Simulation summary

1. monoclinic F3 H1 Sr1 (space group P21/c, no. 14): r²SCAN cell volume V (20 atoms) 271.4 Å³
2. orthorhombic Be1 Cd1 S2 (space group Pna21, no. 33): r2SCAN+rVV10 cell volume 302.4 Å³, number of atoms in the cell 16
3. trigonal ordered Sn0.25Si0.75 (space group P3m1, no. 156): GFN1-xTB (tight binding) unit cell volume 96.51 Å³, number of atoms in the cell 4
4. tetragonal Cd1 Mg2 Te4 Zn1 (space group I-42m, no. 121): PET-OMat-S+D3(BJ) (machine-learned potential) volume of the unit cell 1029 Å³, number of atoms in the cell 32
5. tetragonal Ba1 Ir1 Rh1 Sb2 (space group I-4m2, no. 119): r2SCAN+rVV10 unit cell volume (Z = 2) 245.0 Å³, volume per atom 24.50 Å³
6. trigonal S3 Se4 Te1 W4 (space group P3m1, no. 156): optB88-vdW cell volume V 251.4 Å³, number of formula units Z 1, volume per atom 20.95 Å³
7. orthorhombic Al3 Cr1 V12 (space group Pmmm, no. 47): r²SCAN conventional cell volume (Z = 1) 216.8 Å³
8. α-B (space group R-3m, no. 166): PET-MAD-S 1.6 (machine-learned potential) unit cell volume (hexagonal axes) 256.8 Å³, number of atoms in the cell 36
9. tetragonal Ag5 Hf1 (space group P4/mmm, no. 123): TPSS unit-cell volume 106.2 Å³, number of atoms in the cell 6
10. monoclinic N1 V1 W1 (space group Cm, no. 8): PET-MAD-S 1.6 (machine-learned potential) unit cell volume (18 atoms) 201.9 Å³
11. Ag2HfSO6 (space group R3): r²SCAN cell volume V (hexagonal axes, Z = 3) 368.1 Å³, volume per atom 12.27 Å³
12. rhombohedral Ge1 S1 Se1 Sn1 (space group R-3m, no. 166): GGA-PBEsol unit-cell volume (hexagonal axes, 24 atoms) 541.0 Å³, volume per atom 22.54 Å³